Computed values

* cubic CdNbF6 in Fm-3m: DFT-r2SCAN volume of the unit cell 593.6 Å³, number of atoms in the cell 32
* hexagonal ZrRhGa in P6_3/mmc: DFT-r2SCAN volume of the unit cell 98.70 Å³, number of atoms in the cell 6
* tetragonal Ag2HgGeTe4 in I-4: r2SCAN+rVV10 volume of the unit cell (16 atoms) 507.0 Å³
* rhombohedral InAl4PAs4 in R3m: GFN1-xTB (tight binding) volume of the unit cell (hexagonal axes) 675.8 Å³, number of formula units Z 3
* tetragonal CoF2 in P4_2/mnm: RPBE volume of the unit cell 75.90 Å³, number of formula units Z 2
* monoclinic NaMgBO3 in C2/c: r2SCAN+rVV10 volume of the unit cell 233.5 Å³, number of formula units Z 4, volume per atom 9.729 Å³
* monoclinic ordered Sr2Mg0.5Zn0.5Sb0.5As1.5 in Cm: DFT-r2SCAN volume of the unit cell 588.2 Å³, number of atoms in the cell 20
* hexagonal Tm2S3 in P-62m: DFT-r2SCAN volume of the unit cell 145.2 Å³, number of atoms in the cell 5, volume per atom 29.04 Å³